DFT results

According to r²SCAN, LiSr3NbO6 (R-3c, No. 167) has a volume of 14 Å³/atom.